Computed values

Compound & Space group & System & Method & Result \\
\hline
P-3m1 BaMg2Sb2(0001) on P4/nmm ThOS(001) & - & - & r2SCAN+rVV10 with HSE06 band edges & valence-band edge of BaMg$_{2}$Sb$_{2}$ above that of ThOS 1.98 eV; conduction-band edge of BaMg$_{2}$Sb$_{2}$ above that of ThOS 1.30 eV \\
hexagonal Na$_{3}$Sb & - & - & r2SCAN & energy of cohesion 2.02 eV per atom \\
PbHgSSe & P3m1 & - & HSE06 & calculated E$_{g}$ (direct) 1.595 eV \\
Ga1 La2 Mn1 O6 & No. 14 & T/K = 600 & r2SCAN+U & median free path ℓ of the phonons that carry heat 16 nm; median v$_{g}$ of heat-carrying phonons 3.0 km/s; median lifetime of heat-carrying phonons 4.8 ps \\
FeAuAl2 & P4/mmm & - & r2SCAN & V$_{zz}$(Fe) 2.64 ×10²¹ V/m²; EFG asymmetry parameter η at the Fe site 0.00; V$_{zz}$(Al) 0.58 ×10²¹ V/m²; EFG asymmetry parameter η at the Al site 0.00; abs(C$_{Q}$) for Al 2.04 MHz; highest zero-field quadrupole resonance frequency of the Al nuclei 0.612 MHz \\
orthorhombic LaInO3 & Pnma & self-trapped hole & r2SCAN & trapping energy E$_{trap}$ 0.24 eV; trap level above the valence band edge 1.19 eV; distortion energy E$_{dist}$ 0.95 eV; hopping energy barrier E$_{hop}$ 0.17 eV \\
Au4 In1 Sr1 & No. 216 & - & r2SCAN & unscreened Drude plasma energy 4.80 eV; energy of the lowest-lying plasmon 9.25 eV; localized surface plasmon resonance quality factor −ε$_{1}$/ε$_{2}$ at 633 nm 0.66; α$_{s}$ (opaque sample) 36 %; visible light transmission (VLT) through a 10 nm film 31 %; average interband contribution to Im(ε) in the 800–2500 nm range 34 \\
beta-VO(PO4) & Pnma & at 300 K & r2SCAN & phonon thermal conductivity along the a axis 3.2 W/mK; LTC along the b-axis 9.3 W/mK; c-axis lattice thermal conductivity 3.6 W/mK \\
Li4CaB10O16(OH)4 & Pnc2 & Mg on Li's site, site 4c at 0.32 0.55 0.19, in the growth that favours it most & r2SCAN with HSE06 band edges & ΔE$_{f}$(q = +1) with the Fermi energy at the VBM -2.46 eV; ΔE$_{f}$(q = -1) with the Fermi energy at the VBM 6.62 eV \\
rambergite (MnS) & - & (21-30) facet, terminated by MnS over MnS, from the bulk band edges & r2SCAN & conduction band minimum below the vacuum level 3.62 eV \\
Cu2 O14 Sr9 Zn4 & No. 12 & - & r2SCAN & shear modulus μ 43.0 GPa; Young's modulus of elasticity 112 GPa; Poisson's ratio 0.30; calculated density 5.21 g/cm^3; bulk modulus of elasticity 92.4 GPa; elastic anisotropy index Aᵁ 0.14 \\
Li1 Pb1 Rb1 S2 & No. 12 & - & r2SCAN+rVV10 & Li–S nearest-neighbor distance 2.43 Å; Pb–S nearest-neighbor distance 2.62 Å; Rb–S nearest-neighbor distance 3.26 Å \\